Simulation summary

| Crystal | Space group | Method | Volume [Å³/atom] |
|---|---|---|---|
| delta-Al<sub>3</sub>Pd<sub>2</sub> | P-3m1 | DFT (PBEsol) | 15.8 |